Computed values

[HSE06] HfZrW4 in F-43m: unit-cell volume (24 atoms) = 438.9 Å³, volume per atom = 18.29 Å³
[PBEsol] LaRu2FeO6 in R3, rhombohedral (remark: doubtful): unit-cell volume (hexagonal axes) = 338.9 Å³, number of formula units Z = 3
[PET-OMat-S (machine-learned potential)] VTaO4 in Cmmm, orthorhombic: conventional cell volume = 138.4 Å³, number of atoms in the cell = 12
[PBEsol] BaLaAu2As2 in P-3m1, trigonal: unit cell volume = 149.3 Å³, number of formula units Z = 1
[PBE+D3(BJ)] W3MoSe4Te4 in Pmm2, orthorhombic: unit cell volume = 266.6 Å³, number of formula units Z = 1
[r2SCAN] CoZnGe2 in P42/mnm, tetragonal: unit cell volume (Z = 4) = 249.1 Å³
[SOGGA] Sc2NbVO7 in Cm: volume of the unit cell (Z = 2) = 290.8 Å³
[HSE06+D3] PrLuSe3 in Cmcm: cell volume = 503.6 Å³, number of atoms in the cell = 20
[r2SCAN] Ba7Ir6O19 in C2/m: volume of the conventional unit cell = 928.6 Å³, number of atoms in the cell = 64
[r2SCAN] Y4IrGa12 in Im-3m, cubic: conventional cell volume (Z = 2) = 627.3 Å³
[B1WC] Ba2InBiO6 in Fm-3m, cubic: unit cell volume (40 atoms) = 590.3 Å³
[r2SCAN+rVV10] vanadium(II) chloride in Pmma, orthorhombic: unit cell volume (18 atoms) = 379.3 Å³
[r2SCAN] Sr2CoScPO3 in P4/nmm, tetragonal: cell volume = 246.1 Å³, number of atoms in the cell = 16
[PBEsol] Nb2AlN in P63/mmc: cell volume V (8 atoms) = 109.9 Å³
[PBEsol] fluorite-type PtAl2 in Fm-3m: unit cell volume = 205.0 Å³, number of atoms in the cell = 12
[PBEsol] GaAl2 in I4/mmm, tetragonal (remark: doubtful: the k-mesh, or the interpolation on it, may be too coarse): conventional cell volume (Z = 2) = 99.73 Å³
[r2SCAN] LaIrIn in P-62m: cell volume V (9 atoms) = 209.4 Å³
[r2SCAN] Nb4WCN4 in C2, monoclinic: cell volume (Z = 2) = 215.8 Å³
[r2SCAN] Ti3MnCu2Al3 in P-62m, hexagonal: cell volume V = 130.7 Å³, number of formula units Z = 1
[HISS] LiZn2GaO4 in I-42m, tetragonal: conventional cell volume (Z = 2) = 178.9 Å³, volume per atom = 11.18 Å³
[r2SCAN+D4] hafnium tritelluride in P21/m, monoclinic: unit cell volume = 236.0 Å³, number of atoms in the cell = 8
[PBE] Mn2CrCSi in I4/mcm, tetragonal: unit cell volume = 214.4 Å³, number of atoms in the cell = 20
[PBEsol] orthorhombic tungsten monoboride: unit cell volume = 82.10 Å³, number of formula units Z = 4
[revPBE] gamma-CuTi-type TiAg: unit cell volume (Z = 2) = 72.00 Å³